Calculated properties

Compound  Space group  System  Method  Remark  Result
ZrSeS  P3m1  p-type carriers  r2SCAN with spin–orbit coupling  The undoped crystal's own electrons and holes change the coefficient by 10 μV/K or more up to 10¹⁹ per cm³ at 900 K, and the second set's often at heavier doping and lower temperature too. Those values hang on the gap, and on giving electrons and holes the same relaxation time. r2SCAN usually makes a gap too narrow. HSE06 gives these bands a gap of 1.19 eV  Seebeck coefficient at 300 K and a carrier concentration of 1e+18 cm⁻³ 484 uV/K; Seebeck coefficient at 300 K and a carrier concentration of 1e+19 cm⁻³ 295 uV/K; Seebeck coefficient at 300 K and a carrier concentration of 1e+20 cm⁻³ 143 uV/K; Seebeck coefficient at 300 K and a carrier concentration of 1e+21 cm⁻³ 41 uV/K
Sr6CaHf(BO3)6  R-3  electron transport  r2SCAN with spin–orbit coupling  -  Seebeck coefficient at 300 K and a carrier concentration of 1e+18 cm⁻³ -510 uV/K; Seebeck coefficient at 300 K and a carrier concentration of 1e+19 cm⁻³ -315 uV/K; Seebeck coefficient at 300 K and a carrier concentration of 1e+20 cm⁻³ -145 uV/K; Seebeck coefficient at 300 K and a carrier concentration of 1e+21 cm⁻³ -56 uV/K
Ba2PdH4 (barium palladium hydride)  Pnma  electron transport  HSE06 with spin–orbit coupling  -  Seebeck coefficient at 300 K and a carrier concentration of 1e+18 cm⁻³ -553 uV/K; Seebeck coefficient at 300 K and a carrier concentration of 1e+19 cm⁻³ -357 uV/K; Seebeck coefficient at 300 K and a carrier concentration of 1e+20 cm⁻³ -178 uV/K; Seebeck coefficient at 300 K and a carrier concentration of 1e+21 cm⁻³ -71 uV/K
RuAl2 intermetallic  I4/mmm  electron transport  HSE06 with spin–orbit coupling  -  Seebeck coefficient at 300 K and a carrier concentration of 1e+18 cm⁻³ -606 uV/K; Seebeck coefficient at 300 K and a carrier concentration of 1e+19 cm⁻³ -409 uV/K; Seebeck coefficient at 300 K and a carrier concentration of 1e+20 cm⁻³ -224 uV/K; Seebeck coefficient at 300 K and a carrier concentration of 1e+21 cm⁻³ -106 uV/K
Ag3PSe4  I-42m  electrons  HSE06 with spin–orbit coupling  -  Seebeck coefficient at 300 K and a carrier concentration of 1e+18 cm⁻³ -248 uV/K; Seebeck coefficient at 300 K and a carrier concentration of 1e+19 cm⁻³ -93 uV/K; Seebeck coefficient at 300 K and a carrier concentration of 1e+20 cm⁻³ -26 uV/K
KTl intermetallic  P63/mmc  electron transport  HSE06 with spin–orbit coupling  -  Seebeck coefficient at 300 K and a carrier concentration of 1e+18 cm⁻³ 19 uV/K; Seebeck coefficient at 300 K and a carrier concentration of 1e+19 cm⁻³ -52 uV/K; Seebeck coefficient at 300 K and a carrier concentration of 1e+20 cm⁻³ -78 uV/K; Seebeck coefficient at 300 K and a carrier concentration of 1e+21 cm⁻³ -60 uV/K
CuGa3P2Se2  P-4m2  holes  r2SCAN with spin–orbit coupling  The undoped crystal's own electrons and holes change the coefficient by 10 μV/K or more up to 10¹⁹ per cm³ at 900 K, and the second set's often at heavier doping and lower temperature too. Those values hang on the gap, and on giving electrons and holes the same relaxation time. r2SCAN usually makes a gap too narrow. HSE06 gives these bands a gap of 1.53 eV  Seebeck coefficient at 300 K and a carrier concentration of 1e+18 cm⁻³ 557 uV/K; Seebeck coefficient at 300 K and a carrier concentration of 1e+19 cm⁻³ 362 uV/K; Seebeck coefficient at 300 K and a carrier concentration of 1e+20 cm⁻³ 187 uV/K; Seebeck coefficient at 300 K and a carrier concentration of 1e+21 cm⁻³ 79 uV/K
ordered Sr0.5Ca0.5O2  C2  electron transport  r2SCAN with spin–orbit coupling  -  Seebeck coefficient at 300 K and a carrier concentration of 1e+18 cm⁻³ -625 uV/K; Seebeck coefficient at 300 K and a carrier concentration of 1e+19 cm⁻³ -427 uV/K; Seebeck coefficient at 300 K and a carrier concentration of 1e+20 cm⁻³ -233 uV/K; Seebeck coefficient at 300 K and a carrier concentration of 1e+21 cm⁻³ -73 uV/K
La3ZnAlS7  P63  electrons  HSE06 with spin–orbit coupling  -  Seebeck coefficient at 300 K and a carrier concentration of 1e+18 cm⁻³ -581 uV/K; Seebeck coefficient at 300 K and a carrier concentration of 1e+19 cm⁻³ -383 uV/K; Seebeck coefficient at 300 K and a carrier concentration of 1e+20 cm⁻³ -189 uV/K; Seebeck coefficient at 300 K and a carrier concentration of 1e+21 cm⁻³ -37 uV/K
CuAuTeSe3  P21/m  electrons  r2SCAN with spin–orbit coupling  The undoped crystal's own electrons and holes change the coefficient by 10 μV/K or more up to 10¹⁹ per cm³ at 300 K, up to 10²⁰ at 600 K and up to 10²⁰ at 900 K, and the second set's often at heavier doping and lower temperature too. Those values hang on the gap, and on giving electrons and holes the same relaxation time. r2SCAN usually makes a gap too narrow. HSE06 gives these bands a gap of 0.37 eV  Seebeck coefficient at 300 K and a carrier concentration of 1e+18 cm⁻³ -21 uV/K; Seebeck coefficient at 300 K and a carrier concentration of 1e+19 cm⁻³ -142 uV/K; Seebeck coefficient at 300 K and a carrier concentration of 1e+20 cm⁻³ -79 uV/K
SrHgO2 (strontium mercury oxide)  R-3m  electron transport  HSE06 with spin–orbit coupling  -  Seebeck coefficient at 300 K and a carrier concentration of 1e+18 cm⁻³ -613 uV/K; Seebeck coefficient at 300 K and a carrier concentration of 1e+19 cm⁻³ -415 uV/K; Seebeck coefficient at 300 K and a carrier concentration of 1e+20 cm⁻³ -224 uV/K; Seebeck coefficient at 300 K and a carrier concentration of 1e+21 cm⁻³ -78 uV/K
CaHf(PO4)2  C2/m  electron transport  HSE06 with spin–orbit coupling  -  Seebeck coefficient at 300 K and a carrier concentration of 1e+18 cm⁻³ -542 uV/K; Seebeck coefficient at 300 K and a carrier concentration of 1e+19 cm⁻³ -345 uV/K; Seebeck coefficient at 300 K and a carrier concentration of 1e+20 cm⁻³ -163 uV/K; Seebeck coefficient at 300 K and a carrier concentration of 1e+21 cm⁻³ -60 uV/K
Ba2BiVO6 (barium bismuth vanadium oxide)  Cmc21  electron transport  r2SCAN with spin–orbit coupling  -  Seebeck coefficient at 300 K and a carrier concentration of 1e+18 cm⁻³ -600 uV/K; Seebeck coefficient at 300 K and a carrier concentration of 1e+19 cm⁻³ -402 uV/K; Seebeck coefficient at 300 K and a carrier concentration of 1e+20 cm⁻³ -206 uV/K; Seebeck coefficient at 300 K and a carrier concentration of 1e+21 cm⁻³ -30 uV/K
Sr3Ga2N4 (strontium gallium nitride)  C2/c  p-type carriers  HSE06 with spin–orbit coupling  -  Seebeck coefficient at 300 K and a carrier concentration of 1e+18 cm⁻³ 518 uV/K; Seebeck coefficient at 300 K and a carrier concentration of 1e+19 cm⁻³ 322 uV/K; Seebeck coefficient at 300 K and a carrier concentration of 1e+20 cm⁻³ 149 uV/K; Seebeck coefficient at 300 K and a carrier concentration of 1e+21 cm⁻³ 44 uV/K
CaP2N4  Cc  electron transport  r2SCAN with spin–orbit coupling  -  Seebeck coefficient at 300 K and a carrier concentration of 1e+18 cm⁻³ -529 uV/K; Seebeck coefficient at 300 K and a carrier concentration of 1e+19 cm⁻³ -334 uV/K; Seebeck coefficient at 300 K and a carrier concentration of 1e+20 cm⁻³ -166 uV/K; Seebeck coefficient at 300 K and a carrier concentration of 1e+21 cm⁻³ -93 uV/K
alpha-cadmium(II) chromate  -  p-type carriers  r2SCAN with spin–orbit coupling  -  Seebeck coefficient at 300 K and a carrier concentration of 1e+18 cm⁻³ 546 uV/K; Seebeck coefficient at 300 K and a carrier concentration of 1e+19 cm⁻³ 350 uV/K; Seebeck coefficient at 300 K and a carrier concentration of 1e+20 cm⁻³ 170 uV/K; Seebeck coefficient at 300 K and a carrier concentration of 1e+21 cm⁻³ 84 uV/K
FeGeSe  P21/c  holes  r2SCAN with spin–orbit coupling  The undoped crystal's own electrons and holes change the coefficient by 10 μV/K or more up to 10²⁰ per cm³ at 600 K and up to 10²⁰ at 900 K, and the second set's often at heavier doping and lower temperature too. Those values, of which some even have their sign reversed, hang on the gap, and on giving electrons and holes the same relaxation time. r2SCAN usually makes a gap too narrow  Seebeck coefficient at 300 K and a carrier concentration of 1e+18 cm⁻³ 756 uV/K; Seebeck coefficient at 300 K and a carrier concentration of 1e+19 cm⁻³ 558 uV/K; Seebeck coefficient at 300 K and a carrier concentration of 1e+20 cm⁻³ 361 uV/K; Seebeck coefficient at 300 K and a carrier concentration of 1e+21 cm⁻³ 168 uV/K
C5A3 (C5A3)  -  p-type carriers  HSE06 with spin–orbit coupling  The holes are so heavy that they may hop rather than move in bands, which the calculation assumes  Seebeck coefficient at 300 K and a carrier concentration of 1e+18 cm⁻³ 744 uV/K; Seebeck coefficient at 300 K and a carrier concentration of 1e+19 cm⁻³ 545 uV/K; Seebeck coefficient at 300 K and a carrier concentration of 1e+20 cm⁻³ 346 uV/K; Seebeck coefficient at 300 K and a carrier concentration of 1e+21 cm⁻³ 147 uV/K
swedenborgite NaBe4SbO7  -  p-type carriers  r2SCAN with spin–orbit coupling  -  Seebeck coefficient at 300 K and a carrier concentration of 1e+18 cm⁻³ 769 uV/K; Seebeck coefficient at 300 K and a carrier concentration of 1e+19 cm⁻³ 571 uV/K; Seebeck coefficient at 300 K and a carrier concentration of 1e+20 cm⁻³ 373 uV/K; Seebeck coefficient at 300 K and a carrier concentration of 1e+21 cm⁻³ 178 uV/K
LaBiO4  I41/a  electrons  r2SCAN with spin–orbit coupling  -  Seebeck coefficient at 300 K and a carrier concentration of 1e+18 cm⁻³ -403 uV/K; Seebeck coefficient at 300 K and a carrier concentration of 1e+19 cm⁻³ -213 uV/K; Seebeck coefficient at 300 K and a carrier concentration of 1e+20 cm⁻³ -71 uV/K; Seebeck coefficient at 300 K and a carrier concentration of 1e+21 cm⁻³ -18 uV/K
BaNb2V2O11 (barium niobium vanadium oxide)  R-3m  electron transport  HSE06 with spin–orbit coupling  -  Seebeck coefficient at 300 K and a carrier concentration of 1e+18 cm⁻³ -519 uV/K; Seebeck coefficient at 300 K and a carrier concentration of 1e+19 cm⁻³ -325 uV/K; Seebeck coefficient at 300 K and a carrier concentration of 1e+20 cm⁻³ -163 uV/K; Seebeck coefficient at 300 K and a carrier concentration of 1e+21 cm⁻³ -71 uV/K
LaGaTeO6  P-31c  p-type carriers  HSE06 with spin–orbit coupling  -  Seebeck coefficient at 300 K and a carrier concentration of 1e+18 cm⁻³ 754 uV/K; Seebeck coefficient at 300 K and a carrier concentration of 1e+19 cm⁻³ 556 uV/K; Seebeck coefficient at 300 K and a carrier concentration of 1e+20 cm⁻³ 358 uV/K; Seebeck coefficient at 300 K and a carrier concentration of 1e+21 cm⁻³ 167 uV/K
Cu2MgRh4S8 (copper magnesium rhodium sulfide)  R-3m  electron transport  HSE06 with spin–orbit coupling  -  Seebeck coefficient at 300 K and a carrier concentration of 1e+18 cm⁻³ -498 uV/K; Seebeck coefficient at 300 K and a carrier concentration of 1e+19 cm⁻³ -302 uV/K; Seebeck coefficient at 300 K and a carrier concentration of 1e+20 cm⁻³ -128 uV/K; Seebeck coefficient at 300 K and a carrier concentration of 1e+21 cm⁻³ -33 uV/K
YNb3S6 (yttrium niobium sulfide)  P63/mcm  electron transport  r2SCAN with spin–orbit coupling  The undoped crystal's own electrons and holes change the coefficient by 10 μV/K or more up to 10¹⁸ per cm³ at 600 K and up to 10¹⁹ at 900 K, and the second set's often at heavier doping and lower temperature too. Those values hang on the gap, and on giving electrons and holes the same relaxation time. r2SCAN usually makes a gap too narrow. HSE06 gives these bands a gap of 0.85 eV  Seebeck coefficient at 300 K and a carrier concentration of 1e+18 cm⁻³ -502 uV/K; Seebeck coefficient at 300 K and a carrier concentration of 1e+19 cm⁻³ -306 uV/K; Seebeck coefficient at 300 K and a carrier concentration of 1e+20 cm⁻³ -130 uV/K